{"formula": "ordered Mg0.2Zn0.8S", "sg": "No. 160", "xc": "BLYP", "volume of the conventional unit cell (hexagonal axes) [Å³]": 664.6, "number of atoms in the cell": 30}
{"formula": "In1 Mg2 Zn1", "sg": "No. 225", "xc": "r2SCAN", "unit cell volume (16 atoms) [Å³]": 320.5, "volume per atom [Å³]": 20.03}
{"formula": "Rb2TlScBr6", "sg": "R-3", "xc": "r2SCAN+rVV10", "volume of the conventional unit cell (hexagonal axes) [Å³]": 1071, "number of formula units Z": 3}
{"formula": "Br1 F2 Nd1", "sg": "No. 166", "xc": "r2SCAN+rVV10", "unit cell volume (hexagonal axes, 24 atoms) [Å³]": 456.0}
{"formula": "Cd1 F3 Li1", "sg": "No. 221", "xc": "SevenNet-0 (machine-learned potential)", "conventional cell volume (5 atoms) [Å³]": 86.00, "volume per atom [Å³]": 17.20}
{"formula": "Ba4 Bi1 Sb1", "sg": "No. 107", "xc": "AM05", "unit cell volume [Å³]": 508.8, "number of atoms in the cell": 12}
{"formula": "gallium arsenate (GaAsO4)", "sg": "No. 216", "xc": "r2SCAN", "unit cell volume (Z = 4) [Å³]": 507.3, "volume per atom [Å³]": 21.14}
{"formula": "O7 P2 V1", "sg": "No. 43", "xc": "r2SCAN+rVV10", "conventional cell volume [Å³]": 1000, "number of formula units Z": 8}
{"formula": "Ag2 Ge1 Te4 Zn1", "sg": "No. 82", "xc": "r2SCAN", "conventional cell volume (Z = 2) [Å³]": 488.6}
{"formula": "Cu1 Fe1 Pd2", "sg": "No. 123", "xc": "MACE-MPA-0 (machine-learned potential)", "unit cell volume (Z = 1) [Å³]": 55.64}
{"formula": "Ga2 Na2 S1 Te3", "sg": "No. 156", "xc": "r2SCAN+D3(BJ)", "volume of the conventional unit cell [Å³]": 246.9, "number of formula units Z": 1, "volume per atom [Å³]": 30.87}
{"formula": "C1 N3 Nb2 Ta2", "sg": "No. 187", "xc": "PET-OMAD-S (machine-learned potential)", "unit cell volume [Å³]": 86.08, "number of atoms in the cell": 8}
{"formula": "C4 N4 Ru1 Sr3", "sg": "No. 1", "xc": "r2SCAN+rVV10", "conventional cell volume (12 atoms) [Å³]": 204.8, "volume per atom [Å³]": 17.07}
{"formula": "Ga3 Ru4 Zr1", "sg": "No. 166", "xc": "r2SCAN", "unit cell volume (hexagonal axes) [Å³]": 346.3, "number of atoms in the cell": 24}
{"formula": "lanthanum oxytelluride (La2O2Te)", "sg": "No. 139", "xc": "MACE-MPA-0 (machine-learned potential)", "volume of the conventional unit cell [Å³]": 222.4, "number of atoms in the cell": 10}
{"formula": "perovskite BaZrS3", "sg": "Pnma", "xc": "PET-OMAD-S (machine-learned potential)", "conventional cell volume (Z = 4) [Å³]": 487.1, "volume per atom [Å³]": 24.36}
{"formula": "Pt", "sg": "Fm-3m", "xc": "AM05", "unit cell volume [Å³]": 59.84, "number of atoms in the cell": 4}
{"formula": "aluminum arsenide (AlAs)", "xc": "GFN1-xTB (tight binding)", "unit cell volume [Å³]": 173.7, "number of formula units Z": 4}
{"formula": "Ni2 Pt1 Ti2", "sg": "No. 139", "xc": "r2SCAN", "volume of the unit cell (Z = 2) [Å³]": 135.7}
{"formula": "Ge1 Sn1", "sg": "No. 186", "xc": "PW91", "volume of the conventional unit cell [Å³]": 121.7, "number of formula units Z": 2, "volume per atom [Å³]": 30.43}
{"formula": "Ag2 Pd5 Sb1", "sg": "No. 139", "xc": "r2SCAN", "unit cell volume [Å³]": 257.6, "number of formula units Z": 2, "volume per atom [Å³]": 16.10}
{"formula": "Ta2 Ti1", "sg": "No. 136", "xc": "r2SCAN", "unit-cell volume [Å³]": 531.9, "number of formula units Z": 10, "volume per atom [Å³]": 17.73}
{"formula": "Mg5SSe3Te", "sg": "Imm2", "xc": "r2SCAN", "cell volume (20 atoms) [Å³]": 537.5}
{"formula": "Ba6Ni3ScHfOsO18", "sg": "R3m", "xc": "r2SCAN", "cell volume V (hexagonal axes) [Å³]": 1191, "number of formula units Z": 3}